## amorphous B$_{26}$Co$_{74}$ alloy
DFT-r2SCAN results
remark: a learned potential made the glass
harmonic heat capacity at 500 K: 0.501 J/(g K)
harmonic heat capacity at 600 K: 0.512 J/(g K)

## tetragonal WMo$_{2}$O$_{6}$ in P4$_{2}$/mnm
DFT-r2SCAN results
net magnetic moment μ: 0.00 μ_B/atom

## NiCoFeF6 in P42nm, at 300 K
r²SCAN+U results
κ$_{L}$: 8.9 W/(m K)
κ$_{lat}$ without phonon-isotope scattering: 9.0 W/(m K)
lattice thermal conductivity κ$_{L}$ for 100 nm grains: 6.7 W/(m K)
phonon thermal diffusivity: 2.9 mm²/s
volumetric heat capacity at constant volume: 3.03 MJ/(m³ K)
heat-capacity-weighted anharmonic phonon linewidth as a percentage of frequency: 2.1

## monoclinic CuCoF$_{5}$ in C2/c
r²SCAN+U results
46 component of the elastic stiffness tensor in Voigt notation: -8.7 GPa

## tetragonal CsNaPo (100) in P4/nmm, film 13.4 angstroms in thickness
DFT-HSE06 results
avg. NN distance r$_{NN}$: 3.381 angstrom
film thickness t from the outermost nuclear positions: 10.81 angstrom
minimum interatomic distance: 3.062 angstrom

## Ag (001)–tetragonal zirconia-structured ZrO$_{2}$ (101) interface
r²SCAN+rVV10 results
remark: this method failed a lab check: a work of adhesion's change between two substrates
interfacial cleavage energy: 0.72 J/m²
interfacial work of adhesion (bounded above by 2γ of the metal): 0.72 J/m²
wetting angle: 116 deg
observed: Ag on ZrO2: work of adhesion = 0.43 J/m² (liquid metal)

## orthorhombic Pd$_{2}$ZrGa in Pmmn
DFT-r2SCAN results
ε$_{2}$ at 0.5 eV excluding the intraband (Drude) term: 36
ε$_{2}$ at 0.75 eV excluding the intraband (Drude) term: 30
ε$_{2}$ at 1 eV excluding the intraband (Drude) term: 25
ε$_{2}$ at 1.25 eV excluding the intraband (Drude) term: 22
ε$_{2}$ at 1.5 eV excluding the intraband (Drude) term: 24
ε$_{2}$ at 2 eV excluding the intraband (Drude) term: 24

## hexagonal NdGa$_{2}$ in P6/mmm
DFT-r2SCAN results
small-sphere absorption in water over the 400–700 nm range: 13 μm²/μm³
small-sphere absorption in water over the 700–1350 nm range: 6.6 μm²/μm³